Simulation summary

[r2SCAN] Ba3SrCa4Sb4 (barium strontium calcium antimonide) in Amm2: volume = 37.1 Å³/atom